1. La3Ir7Ge2 [No. 166]: r2SCAN reflectivity (450 nm) 55 %, reflectivity (550 nm) 63 %, reflectivity (633 nm) 65 %, reflectivity (650 nm) 65 %
2. Bi2VSbO8 [I-4]: N12 mean clamped-ion dielectric constant 6.250, mean long-wavelength refractive index 2.500, refractive index difference ne − no -0.107
3. SrAg2GaS4 [No. 121]: r2SCAN zz component of the Ag electric-field-gradient tensor in its principal axis system 10.5 ×10²¹ V/m², η of the EFG at Ag 0.00, zz component of the Sr electric-field-gradient tensor in its principal axis system -3.02 ×10²¹ V/m², η of the EFG at Sr 0.00, Sr quadrupolar coupling magnitude 22.2 MHz, maximum strontium nuclear quadrupole resonance (NQR) frequency 3.71 MHz
4. SrAuSF [No. 129]: r2SCAN hole conductivity effective mass (directional harmonic mean) 0.799 mₑ